Calculated properties

We ran DFT-r2SCAN on BiPd6Sr2 (C2/m) and found that its magnitude of C_Q(Bi) is 182 MHz and its frequency of the uppermost Bi NQR line is 29.0 MHz.
When ZnHg2Cd2Se5 (R3m) is calculated with PET-MAD-S 1.6 (machine-learned potential), the lowest zone-centre optic mode frequency (negative when imaginary) is 20.29 cm⁻¹.
We ran r²SCAN+rVV10 on Bi4Zn2Ba3 (C2/m) and found that its ΔE_f is -0.8 eV/atom.
When Sr3BaS4 (Cmmm) (600 K) is calculated with r²SCAN+rVV10, the force from third-order IFCs as % of that from second-order IFCs at classical thermal displacements is 26, the % of heat-carrying phonon scattering from 4ph processes is 12 and the 100 × κ_C/(κ_P + κ_C) is 5.
When V2AlNa3O8 (P-3m1) is calculated with DFT-HSE06, the calculated minimum direct band gap is 4.84 eV and the calculated SOC-corrected band gap is 4.83 eV.
When Tl2KCsBr4 (P2/m) is calculated with r²SCAN+rVV10, the principal EFG component V_zz at the Cs site is 2.09 ×10²¹ V/m², the Cs-site field-gradient asymmetry parameter is 0.86, the magnitude of C_Q(Cs) is 0.174 MHz, the frequency of the uppermost Cs NQR line is 0.034 MHz, the principal EFG component V_zz at the K site is -0.39 ×10²¹ V/m² and the K-site field-gradient asymmetry parameter is 0.97.
When SnAgF5 (C2/c) is calculated with DFT-r2SCAN, the Ag 4d orbital occupancy per atom is 9.9, the barycentre of the filled part of the Ag 4d band referenced to the valence band edge E_v is -0.63 eV, the Sn 5s orbital occupancy per atom is 0.5, the barycentre of the filled part of the Sn 5s band referenced to the valence band edge E_v is -8.27 eV, the Sn 5p orbital occupancy per atom is 0.6 and the barycentre of the filled part of the Sn 5p band referenced to the valence band edge E_v is -5.80 eV.
We ran DFT-r2SCAN on Zn2Ag9Mg (P4/mmm) (remark: metallic, and in good metals electrons carry most of the heat) and found that its Pugh's ratio B/G is 3.40, its longitudinal wave speed c_L is 3.84 km/s, its S-wave velocity V_S is 1.76 km/s, its average elastic wave velocity v_m is 1.99 km/s, its Θ_D is 231 K and its minimum phonon thermal conductivity is 0.62 W/(m K).
We ran r²SCAN+U shifted to the HSE06 gap on MnFe3P4O16 (Pmn21) and found that its direct absorption onset at α = 1 μm⁻¹ is 3.24 eV, its calculated onset–gap separation (E_onset − E_gap) is 0.08 eV, its direct absorption onset at α = 10 μm⁻¹ is 4.06 eV, its direct-transition absorption coefficient α(589 nm) is 0.00 per μm and its ideal solar cell efficiency η (thickness L = 0.5 μm, direct absorption) is 2.2 %.
We ran r²SCAN+rVV10 and r²SCAN on Ag2N4H12SO4 (P-421c) and found that its Fröhlich α (electrons) is 3.73, its electron polaron stabilization energy is 127 meV, its electron polaron mass is 2.0 mₑ, its Fröhlich polaron coupling constant for holes is 6.32 and its effective LO phonon energy ħω_LO is 32 meV.
When electrons in YAgMgTe3 (P21/m) is calculated with r²SCAN + spin-orbit coupling (remark: The undoped crystal's own electrons and holes change the coefficient by 10 μV/K or more up to 10¹⁹ per cm³ at 900 K, and the second set's often at heavier doping and lower temperature too. Those values hang on the gap, and on giving electrons and holes the same relaxation time. r2SCAN usually makes a gap too narrow. HSE06 gives these bands a gap of 0.89 eV), the absolute Seebeck coefficient S(T = 900 K) at doping level N = 1e+18 cm⁻³ is -289 μV/K, the absolute Seebeck coefficient S(T = 900 K) at doping level N = 1e+19 cm⁻³ is -333 μV/K and the absolute Seebeck coefficient S(T = 900 K) at doping level N = 1e+20 cm⁻³ is -156 μV/K.
We ran r²SCAN+rVV10 on InCdTmCl6 (P-31c) and found that its conduction-band effective mass is 0.71 mₑ.
We ran r²SCAN+rVV10 on Bi4Ba8O3 (I4/mmm) and found that its width of the photon-energy range with hyperbolic dispersion is 0.12 eV and its mean interband ε″ (800–2500 nm) is 4.9.
When Ag2Pd15Ca2 (R-3m) is calculated with DFT-r2SCAN, the color coordinate L* is 82, the CIELAB a* is 1, the b* value is 6 and the chroma in the CIE L*a*b* colour space is 6.
We ran r²SCAN+rVV10 on C10H12IN3O6S (P21/m) and found that its C 2p orbital occupancy per atom is 2.5, its barycentre of the filled part of the C 2p band referenced to the valence band edge E_v is -5.40 eV, its H 1s orbital occupancy per atom is 0.5, its barycentre of the filled part of the H 1s band referenced to the valence band edge E_v is -7.05 eV, its O 2p orbital occupancy per atom is 4.8 and its barycentre of the filled part of the O 2p band referenced to the valence band edge E_v is -3.45 eV.
We ran DFT (LDA) on SnPbMg2S4 (P2/m) and found that its hole effective mass m_h* harmonically averaged over directions is 0.319 mₑ.